DFT-r2SCAN gives LaPtCuGa2 (space group No. 129) a plasma frequency of 4.67 eV, a rms Fermi velocity of 5.00 ×10⁵ m/s, a resistivity times mean free path of 12.1 ×10⁻¹⁶ Ω m², a lowest plasma frequency of 3.29 eV, a highest plasma frequency of 5.23 eV and a resistivity times mean free path along best axis of 9.55 ×10⁻¹⁶ Ω m².